DFT results

r²SCAN gives MoB3 (space group R-3m) a modulus of rigidity of 234 GPa, an elastic modulus (E) of 548 GPa, a Poisson's ratio ν of 0.17, a volumetric mass density of 5.83 g/cm^3, a K of 277 GPa and a universal anisotropy index (5G_V/G<sub>R</sub> + K<sub>V</sub>/K<sub>R</sub> − 6) of 0.25.

r²SCAN+rVV10 gives Sr3Pb3SnS8 (space group R-3m) an electron DOS effective mass of 0.49 m0, a conduction band effective density of states N<sub>c</sub> at 300 K of 8.5e+18 cm⁻³, an energy separation to the next conduction band of 1.49 eV, a hole effective mass of 0.58 m0, a hole DOS mass m<sub>dh</sub> of 0.56 m0 and an effective DOS N<sub>v</sub> (T = 300 K) of 1e+19 cm⁻³.

r²SCAN+rVV10 predicts that P-4m2 Si3Ge(112) [diamond structure (110)] on F-43m ZnS(110) (remark: not checked against measurements) has a band offset VBM(Si<sub>3</sub>Ge) − VBM(ZnS) of 1.77 eV.

r²SCAN+rVV10 predicts that BiYLa (space group P4/nmm) has a B<sub>0</sub> of 56 GPa.

r²SCAN predicts that Mg<sub>2</sub>SrN<sub>2</sub> (space group P-3m1) has a B/G ratio of 1.32, a longitudinal wave velocity of 7.35 km/s, a shear sound velocity of 4.51 km/s, an average sound velocity of 4.98 km/s, a Debye temperature of 610 K and an amorphous limit of the lattice thermal conductivity of 1.5 W/m-K.

r²SCAN gives GaPt<sub>4</sub>Ba<sub>2</sub>Ge<sub>3</sub> (space group P-4m2) a Fermi-level density of states of 0.58 per eV per atom.

HSE06 gives an Ag self-interstitial in Ag<sub>3</sub>NSeO<sub>3</sub> (space group R3c) a (+/0) defect level above the top of the valence band of 1.77 eV and a (+/0) defect level below the bottom of the conduction band of 0.08 eV.

r²SCAN+SOC gives holes in Sr2Ti7O16 (space group R-3) a Seebeck coefficient α for a doping density of 1e+18/cm³ at 900 K of 834 μV/K, a Seebeck coefficient α for a doping density of 1e+19/cm³ at 900 K of 636 μV/K, a Seebeck coefficient α for a doping density of 1e+20/cm³ at 900 K of 438 μV/K and a Seebeck coefficient α for a doping density of 1e+21/cm³ at 900 K of 240 μV/K.

G0W0+BSE gives Zn<sub>3</sub>P<sub>2</sub>O<sub>8</sub> (space group P-1) (uniaxial strain ε = -1.5% along [010]) a refractive index at 589 nm including excitonic effects of 1.760.

r²SCAN predicts that GdCaLiSe<sub>3</sub> (space group C2/m) has a convex hull distance ΔE<sub>hull</sub> of 49 meV atom⁻¹, a crystal binding energy relative to isolated atoms of 4.55 eV atom⁻¹ and a volumetric mass density of 4.98 g/cm^3.

r²SCAN predicts that HgCd<sub>5</sub>S<sub>4</sub>Se<sub>2</sub> (space group P3m1) has a wavenumber of the lowest-lying optical phonon at the Brillouin zone centre (negative if imaginary) of 20.22 cm-1, an average lattice thermal conductivity at 300 K of 2.836 W/m-K, a κ<sub>lat</sub> ⊥ c at 300 K of 3.276 W/m-K and a κ<sub>l</sub>,avg (300 K, no isotope scattering) of 2.890 W/m-K.

HSE06+SOC predicts that SnAg<sub>3</sub>Y<sub>3</sub>S<sub>8</sub> (space group R-3m) has an undoped electrical conductivity over relaxation time at 600 K of 0.00032 ×10¹⁸ per Ω m s and an undoped electrical conductivity over relaxation time at 900 K of 0.017 ×10¹⁸ per Ω m s.

HSE06 gives Ti incorporated on the W site in melt-quenched amorphous W<sub>25</sub>O<sub>75</sub> (remark: this method missed its lab check; a learned potential made the glass) a standard deviation over sites of the vertical charge transition level above the VBM, charge -1 to -2 of 0.51 eV.

r²SCAN+U predicts that MgIn2VF6 (space group Fm-3m) has an average on-site force constant of Mg of 161 N/m, an average on-site force constant of In of 33 N/m, an average on-site force constant of V of 214 N/m and an average on-site force constant of F of 76 N/m.

LC-ωPBE+SOC predicts that LaInSeS (space group Pm) has a calculated bandgap energy of 4.80 eV.

HSE06 predicts that C14 Laves phase Fe<sub>2</sub>Zr has a calculated bandgap energy of 0.00 eV.